Calculated properties

r2SCAN+U run on rhombohedral WMn3O6 (No. 148) finished: cell volume (hexagonal axes) = 716.4 Å³, number of formula units Z = 6, volume per atom = 11.94 Å³
PBEsol run on monoclinic Ga3InPAs3 (No. 6) finished: cell volume = 186.1 Å³, number of formula units Z = 1
r2SCAN run on Na3Li5Si2O8 (C2/c) finished: cell volume (144 atoms) = 1531 Å³, volume per atom = 10.63 Å³
PBEsol run on rhombohedral TaLi7O6 (No. 146) finished: cell volume (hexagonal axes) = 385.7 Å³, number of formula units Z = 3